BrISn (#62) by LDA → volume of the unit cell (12 atoms) 377.5 Å³
CoPtSi (#216) by r2SCAN → unit cell volume 165.7 Å³, number of atoms in the cell 12, volume per atom 13.81 Å³
Al4GaInN3P3 (#8) by PET-MAD-S 1.6 (machine-learned potential) → unit cell volume 378.6 Å³, number of atoms in the cell 24
AgAu3NiSn (#160) by r2SCAN+rVV10 → unit cell volume (hexagonal axes, Z = 3) 320.0 Å³, volume per atom 17.78 Å³
CuPt-ordered AsIn2Sb by PBEsol → unit cell volume (hexagonal axes) 376.7 Å³, number of formula units Z 3, volume per atom 31.39 Å³
PdSSe (#14) by rev-vdW-DF2 → cell volume V 247.9 Å³, number of atoms in the cell 12
PtReS4 (#12) by r2SCAN+rVV10 → unit cell volume (12 atoms) 219.5 Å³
CrFO4S (#15) by PBE+U → cell volume V 342.2 Å³, number of formula units Z 4, volume per atom 12.22 Å³
LiNbO3-type MnO3Ti by rigid-ion Morse (force field) (remark: not the ground state) → cell volume V (hexagonal axes, 30 atoms) 322.6 Å³, volume per atom 10.75 Å³
Co7Ni (#225) by r2SCAN → volume of the unit cell 344.0 Å³, number of atoms in the cell 32
Pb2Zn3CdO6 (C2) by SevenNet-l3i5 (machine-learned potential) → unit-cell volume 334.1 Å³, number of atoms in the cell 24
Co4Mn5Ni (#123) by PET-OMat-S (machine-learned potential) → volume of the conventional unit cell (Z = 1) 117.8 Å³